DFT results

Formula & Symmetry & System & Method & Remark & Result \\
\hline
C5H9N2O8Tm & C2221 & - & r²SCAN+rVV10 & - & phonon entropy at 50 K 40 J/(mol K); phonon entropy at 100 K 123 J/(mol K); phonon entropy at 200 K 265 J/(mol K); phonon entropy at 298 K 375 J/(mol K); phonon entropy at 600 K 622 J/(mol K); phonon entropy at 1000 K 857 J/(mol K) \\
zirconium ruthenium phosphide (ZrRuP) & Pnma & - & DFT-r2SCAN & - & phonon entropy at 50 K 4.5 J/(mol K); phonon entropy at 100 K 21.6 J/(mol K); phonon entropy at 200 K 56.4 J/(mol K); phonon entropy at 298 K 81.9 J/(mol K); phonon entropy at 600 K 131.4 J/(mol K); phonon entropy at 1000 K 169.2 J/(mol K) \\
ordered KTe$_{0.5}$S$_{1.5}$ & P2$_1$/c & - & a learned potential, harmonic, at constant volume, without any electrons' part, on a structure that the potential relaxed and DFT didn't & - & harmonic heat capacity at 298 K by a learned potential 69.9 J/(mol K) \\
WV$_2$S$_2$Se$_4$ & Cm & - & PBEsol+DMFT & - & γ$_{el}$ 19.251 mJ/(mol K²) \\
AgCuAl$_2$S$_4$ & I$\bar{4}$2m & - & PET-OMAD-S (machine-learned potential) & - & lowest ω$_{opt}$(Γ) (< 0 if imaginary) 66.71 cm⁻¹; average linear thermal expansion coefficient at 300 K 3.564 ×10⁻⁶ K⁻¹; Grüneisen parameter at 300 K 0.453; C$_p$(300 K) 175.44 J/(mol K); 298.15 K entropy 233.44 J/(mol K) \\
Sr2Pd15Bi2 & R-3m & - & DFT-r2SCAN & - & energy above the convex hull 78 meV atom⁻¹; cohesive energy of the solid 3.93 eV atom⁻¹; DOS at the Fermi level 0.96 per eV per atom; bare electronic specific heat coefficient γ 42.9 mJ/(mol K²); density 10.44 g/cc; heat of formation with spin-orbit effects included -0.244 eV atom⁻¹ \\
CoAsTe & P213 & temperature: 300 & self-consistent phonons (a learned potential corrected by r²SCAN+rVV10, on DFT's structure as the potential relaxed it when warm) & - & SCPH phonon entropy S$_{ph}$(300 K) from an ML potential with an r²SCAN correction 87.3 J/(mol K); dynamical stabilization temperature (SCPH, r2SCAN-corrected potential) 0.0 K; SCPH anharmonicity σ at T = 300 K excluding zero-point fluctuations (interatomic potential corrected to the r2SCAN level) 0.14 \\
HfNi2Ga & Fm-3m & - & PBEsol+DMFT & - & γ$_{el}$ 8.388 mJ/(mol K²) \\
Nb$_4$ZnSnC$_2$ & P$\bar{6}$m2 & - & PBEsol+DMFT & - & γ$_{el}$ 11.520 mJ/(mol K²) \\
Mn$_2$Fe$_3$Ni$_2$ & C2/m & - & PBEsol+DMFT & not the ground state & γ$_{el}$ 47.761 mJ/(mol K²) \\
WFeSi & F-43m & - & DFT-r2SCAN & - & phonon entropy at 50 K 3.0 J/(mol K); phonon entropy at 100 K 14.4 J/(mol K); phonon entropy at 200 K 42.9 J/(mol K); phonon entropy at 298 K 66.6 J/(mol K); phonon entropy at 600 K 114.9 J/(mol K); phonon entropy at 1000 K 152.1 J/(mol K) \\
In$_2$SiTe$_5$ & C222$_1$ & - & PET-MAD, harmonic, at constant volume, on a structure that the potential relaxed and DFT didn't & - & harmonic heat capacity at 298 K by a learned potential 190.4 J/(mol K) \\